| crystal | space group | method | remark | magnetic moment per formula unit [μB] |
|---|---|---|---|---|
| Na₂LiPuCl₆ | R3 | r2SCAN+rVV10 | - | 5.0 |
| Cu₃InO₆ | Cmmm | r2SCAN+U | - | 0.00 |
| TaFeTe₂ | P3m1 | LDA | - | 0.41 |
| VMn₃Te₈ | R3̄m | SCAN+rVV10 | - | 10.72 |
| LiScS₂ | I4̄2d | HSE06 | - | 0.00 |
| VOTe | Pmn2₁ | RPBE | another spin order may be lower | 1.77 |
| Ca₂ReTcO₆ | P2₁/c | r2SCAN | - | 0.00 |
| YV₂B₆ | P6/mmm | PBE | - | 0.00 |
| YZrRu₂ | P4/mmm | r2SCAN+rVV10 | - | 0.00 |
| CrNbN2 | Fd-3m | WC | another spin order may be lower | 2.10 |
| cubic lead scandium niobate | Fm3̄m | r2SCAN | - | 0.00 |
| Zr₆TcSb₂ | P6̄2m | r2SCAN | - | 0.53 |
| CeZn₂Al₂ | I4/mmm | r2SCAN | other calculations of this phase find no net moment | 1.00 |
| gold(III) phosphate (AuPO₄) | C2/c | r2SCAN+rVV10 | - | 0.00 |
| tungsten trioxide (WO₃) | P6₃cm | HSE06 | - | 0.00 |
| Gd₄BiO₄Br | Pmmn | r2SCAN+rVV10 | - | 0.00 |
| Cs2HgS2 | Pbam | r2SCAN+rVV10 | - | 0.00 |
| PbBi₂S₄ | C2/m | r2SCAN+rVV10 | - | 0.00 |
| Pt₃B | P222₁ | r2SCAN | - | 0.00 |
| Na2Y5Bi4Se2 | R-3m | r2SCAN+rVV10 | - | 0.00 |
| Sc₃As₂S | Immm | r2SCAN+rVV10 | - | 0.00 |
| Co3Au3InSn | Pmm2 | LDA | another spin order may be lower | 4.39 |
| YNbP | Pnma | r2SCAN | - | 0.00 |
| UIrSi₃ | I4mm | MS-PBEl | other calculations of this phase find no net moment | 2.33 |